When H4 I3 N1 Pb1 [Pnma, No. 62] is calculated with r2SCAN+rVV10, the N-site V_zz is -0.143 ×10²¹ V/m², the EFG asymmetry (N) is 0.81, the absolute value of the nuclear quadrupole coupling constant of nitrogen is 0.071 MHz, the maximum nitrogen nuclear quadrupole resonance (NQR) frequency is 0.067 MHz, the Pb-site V_zz is -6.44 ×10²¹ V/m² and the EFG asymmetry (Pb) is 0.69.
We ran r²SCAN on BaHAsO4·H2O [Pbca, No. 61] and found that its Ba-site V_zz is 8.45 ×10²¹ V/m², its EFG asymmetry (Ba) is 0.55, its absolute value of the nuclear quadrupole coupling constant of barium is 48.2 MHz, its maximum barium nuclear quadrupole resonance (NQR) frequency is 25.3 MHz, its As-site V_zz is 10.3 ×10²¹ V/m² and its EFG asymmetry (As) is 0.08.
When K2MgI2Br2 [C2/m] is calculated with r2SCAN+rVV10, the K-site V_zz is -0.41 ×10²¹ V/m², the EFG asymmetry (K) is 0.88, the absolute value of the nuclear quadrupole coupling constant of potassium is 0.601 MHz, the maximum potassium nuclear quadrupole resonance (NQR) frequency is 0.337 MHz, the Mg-site V_zz is -1.96 ×10²¹ V/m² and the EFG asymmetry (Mg) is 0.08.
We ran r²SCAN on intermetallic TiCoIr6 [P4/mmm, No. 123] and found that its Ti-site V_zz is -0.24 ×10²¹ V/m², its EFG asymmetry (Ti) is 0.00, its absolute value of the nuclear quadrupole coupling constant of titanium is 1.41 MHz and its maximum titanium nuclear quadrupole resonance (NQR) frequency is 0.302 MHz.
When 312 MAX phase Ti3SnC2 is calculated with r²SCAN, the Sn-site V_zz is -29.1 ×10²¹ V/m², the EFG asymmetry (Sn) is 0.00, the C-site V_zz is 0.40 ×10²¹ V/m² and the EFG asymmetry (C) is 0.00.
We ran r2SCAN+rVV10 on Mo1 Se2 Te4 W2 [P3m1, No. 156] and found that its Mo-site V_zz is -5.27 ×10²¹ V/m², its EFG asymmetry (Mo) is 0.00, its absolute value of the nuclear quadrupole coupling constant of molybdenum is 2.80 MHz and its maximum molybdenum nuclear quadrupole resonance (NQR) frequency is 0.841 MHz.
When Na2MgSi5O12 pyroxene is calculated with r²SCAN, the Mg-site V_zz is -0.33 ×10²¹ V/m², the EFG asymmetry (Mg) is 0.52, the absolute value of the nuclear quadrupole coupling constant of magnesium is 1.59 MHz and the maximum magnesium nuclear quadrupole resonance (NQR) frequency is 0.455 MHz.
We ran r2SCAN+U on NaBa4U3O12 [Im-3m] and found that its Na-site V_zz is 0.00 ×10²¹ V/m², its Ba-site V_zz is -1.69 ×10²¹ V/m², its EFG asymmetry (Ba) is 0.00, its absolute value of the nuclear quadrupole coupling constant of barium is 9.64 MHz and its maximum barium nuclear quadrupole resonance (NQR) frequency is 4.82 MHz.
When intermetallic Sc2Co3Al9 [Cmcm, No. 63] is calculated with r²SCAN, the Sc-site V_zz is 0.53 ×10²¹ V/m², the EFG asymmetry (Sc) is 0.90, the absolute value of the nuclear quadrupole coupling constant of scandium is 2.80 MHz and the maximum scandium nuclear quadrupole resonance (NQR) frequency is 0.548 MHz.
When Y3Pd2PtIn3 [P-62m] is calculated with r²SCAN, the In-site V_zz is -4.45 ×10²¹ V/m², the EFG asymmetry (In) is 0.74, the absolute value of the nuclear quadrupole coupling constant of indium is 83.1 MHz and the maximum indium nuclear quadrupole resonance (NQR) frequency is 13.2 MHz.
We ran r²SCAN on intermetallic ScHf3Pt2 [Pmc2_1, No. 26] and found that its Sc-site V_zz is -2.07 ×10²¹ V/m², its EFG asymmetry (Sc) is 0.12, its absolute value of the nuclear quadrupole coupling constant of scandium is 11.0 MHz and its maximum scandium nuclear quadrupole resonance (NQR) frequency is 2.36 MHz.
When SrMg3Pt [P21/m] is calculated with r²SCAN, the Sr-site V_zz is 4.66 ×10²¹ V/m², the EFG asymmetry (Sr) is 0.85, the absolute value of the nuclear quadrupole coupling constant of strontium is 34.4 MHz and the maximum strontium nuclear quadrupole resonance (NQR) frequency is 5.38 MHz.
We ran r²SCAN on intermetallic BaPdGaAl [R3m, No. 160] and found that its Ba-site V_zz is -9.83 ×10²¹ V/m², its EFG asymmetry (Ba) is 0.00, its absolute value of the nuclear quadrupole coupling constant of barium is 56.1 MHz, its maximum barium nuclear quadrupole resonance (NQR) frequency is 28.1 MHz, its Pd-site V_zz is 5.51 ×10²¹ V/m² and its EFG asymmetry (Pd) is 0.00.
We ran r2SCAN+rVV10 on ZnC4N2H4I2 [P21/m] and found that its Zn-site V_zz is 2.01 ×10²¹ V/m², its EFG asymmetry (Zn) is 0.43, its absolute value of the nuclear quadrupole coupling constant of zinc is 5.93 MHz, its maximum zinc nuclear quadrupole resonance (NQR) frequency is 1.72 MHz, its N-site V_zz is -6.96 ×10²¹ V/m² and its EFG asymmetry (N) is 0.37.
We ran r²SCAN on A15 V3Co and found that its V-site V_zz is 3.49 ×10²¹ V/m², its EFG asymmetry (V) is 0.00, its absolute value of the nuclear quadrupole coupling constant of vanadium is 4.39 MHz, its maximum vanadium nuclear quadrupole resonance (NQR) frequency is 0.941 MHz and its Co-site V_zz is 0.00 ×10²¹ V/m².
We ran r2SCAN+rVV10 on Cs2Ag2BaI6 (cesium silver barium iodide) [C2/m, No. 12] and found that its Ba-site V_zz is -4.91 ×10²¹ V/m², its EFG asymmetry (Ba) is 0.64, its absolute value of the nuclear quadrupole coupling constant of barium is 28.0 MHz and its maximum barium nuclear quadrupole resonance (NQR) frequency is 14.9 MHz.
When O8 Pb1 Te2 U1 [P2_1/c, No. 14] is calculated with r2SCAN+rVV10, the Pb-site V_zz is -23.0 ×10²¹ V/m², the EFG asymmetry (Pb) is 0.63, the U-site V_zz is 71.8 ×10²¹ V/m² and the EFG asymmetry (U) is 0.75.
We ran r²SCAN on Y2Sc2O (yttrium scandium oxide) [P4/mmm, No. 123] and found that its Y-site V_zz is -2.46 ×10²¹ V/m², its EFG asymmetry (Y) is 0.82, its O-site V_zz is -3.09 ×10²¹ V/m², its EFG asymmetry (O) is 0.00, its absolute value of the nuclear quadrupole coupling constant of oxygen is 1.91 MHz and its maximum oxygen nuclear quadrupole resonance (NQR) frequency is 0.574 MHz.
We ran r²SCAN on HfNiCu4 [F-43m] and found that its Hf-site V_zz is 0.00 ×10²¹ V/m², its Ni-site V_zz is 0.00 ×10²¹ V/m², its Cu-site V_zz is -2.63 ×10²¹ V/m², its EFG asymmetry (Cu) is 0.00, its absolute value of the nuclear quadrupole coupling constant of copper is 14.0 MHz and its maximum copper nuclear quadrupole resonance (NQR) frequency is 7.01 MHz.
When BiTiS2 (bismuth titanium sulfide) [P2/c, No. 13] is calculated with r²SCAN, the Bi-site V_zz is 70.8 ×10²¹ V/m², the EFG asymmetry (Bi) is 0.07, the absolute value of the nuclear quadrupole coupling constant of bismuth is 722 MHz, the maximum bismuth nuclear quadrupole resonance (NQR) frequency is 120 MHz, the Ti-site V_zz is -2.76 ×10²¹ V/m² and the EFG asymmetry (Ti) is 0.06.
When Ba3GaAs3 [Pnma] is calculated with r2SCAN+rVV10, the Ga-site V_zz is 2.03 ×10²¹ V/m², the EFG asymmetry (Ga) is 0.81, the absolute value of the nuclear quadrupole coupling constant of gallium is 8.41 MHz and the maximum gallium nuclear quadrupole resonance (NQR) frequency is 4.64 MHz.
When As1 Eu2 O1 Sb1 Sr2 [I4mm, No. 107] is calculated with r2SCAN+rVV10, the O-site V_zz is 3.09 ×10²¹ V/m², the EFG asymmetry (O) is 0.00, the absolute value of the nuclear quadrupole coupling constant of oxygen is 1.91 MHz and the maximum oxygen nuclear quadrupole resonance (NQR) frequency is 0.573 MHz.
We ran r²SCAN on O12 P3 Zr2 [Pbcn, No. 60] and found that its Zr-site V_zz is 2.69 ×10²¹ V/m², its EFG asymmetry (Zr) is 0.63, its absolute value of the nuclear quadrupole coupling constant of zirconium is 11.5 MHz and its maximum zirconium nuclear quadrupole resonance (NQR) frequency is 3.22 MHz.
When LaNi4Zn8 [I4/mmm] is calculated with r²SCAN, the La-site V_zz is 11.2 ×10²¹ V/m², the EFG asymmetry (La) is 0.00, the absolute value of the nuclear quadrupole coupling constant of lanthanum is 56.0 MHz, the maximum lanthanum nuclear quadrupole resonance (NQR) frequency is 12.0 MHz, the Ni-site V_zz is -3.23 ×10²¹ V/m² and the EFG asymmetry (Ni) is 0.09.
When intermetallic Cs2Tl3Pb [C2/c, No. 15] is calculated with r²SCAN, the Cs-site V_zz is 6.26 ×10²¹ V/m², the EFG asymmetry (Cs) is 0.24, the absolute value of the nuclear quadrupole coupling constant of cesium is 0.519 MHz, the maximum cesium nuclear quadrupole resonance (NQR) frequency is 0.111 MHz, the Pb-site V_zz is -20.4 ×10²¹ V/m² and the EFG asymmetry (Pb) is 0.37.
We ran r2SCAN+U on PbFeIn2O6 (lead iron indium oxide) [R3, No. 146] and found that its Pb-site V_zz is 19.8 ×10²¹ V/m², its EFG asymmetry (Pb) is 0.00, its Fe-site V_zz is 2.04 ×10²¹ V/m² and its EFG asymmetry (Fe) is 0.00.
We ran r²SCAN on intermetallic FeIr3 [Pmmm, No. 47] and found that its Fe-site V_zz is -0.64 ×10²¹ V/m² and its EFG asymmetry (Fe) is 0.10.
When intermetallic MgMn2Au9 [P4/mmm, No. 123] is calculated with r²SCAN, the Mg-site V_zz is -0.04 ×10²¹ V/m², the Mn-site V_zz is 0.07 ×10²¹ V/m², the EFG asymmetry (Mn) is 0.22, the absolute value of the nuclear quadrupole coupling constant of manganese is 0.544 MHz and the maximum manganese nuclear quadrupole resonance (NQR) frequency is 0.162 MHz.
We ran r2SCAN+rVV10 on Rh2TeSeBr2 [Cm] and found that its Te-site V_zz is -16.9 ×10²¹ V/m², its EFG asymmetry (Te) is 0.61, its Se-site V_zz is -9.39 ×10²¹ V/m² and its EFG asymmetry (Se) is 0.82.
When KLi2Cu2As2 [R-3m] is calculated with r²SCAN, the K-site V_zz is -1.80 ×10²¹ V/m², the EFG asymmetry (K) is 0.00, the absolute value of the nuclear quadrupole coupling constant of potassium is 2.63 MHz, the maximum potassium nuclear quadrupole resonance (NQR) frequency is 1.31 MHz, the Li-site V_zz is -0.02 ×10²¹ V/m² and the Cu-site V_zz is 2.97 ×10²¹ V/m².
We ran r²SCAN on B1 S4 Se3 Y8 [R-3m, No. 166] and found that its B-site V_zz is 0.03 ×10²¹ V/m², its Se-site V_zz is 2.38 ×10²¹ V/m² and its EFG asymmetry (Se) is 0.33.
When intermetallic LaNi3ZnAl [P2/m, No. 10] is calculated with r²SCAN, the La-site V_zz is 13.8 ×10²¹ V/m², the EFG asymmetry (La) is 0.46, the absolute value of the nuclear quadrupole coupling constant of lanthanum is 68.8 MHz, the maximum lanthanum nuclear quadrupole resonance (NQR) frequency is 14.4 MHz, the Zn-site V_zz is 5.96 ×10²¹ V/m² and the EFG asymmetry (Zn) is 0.08.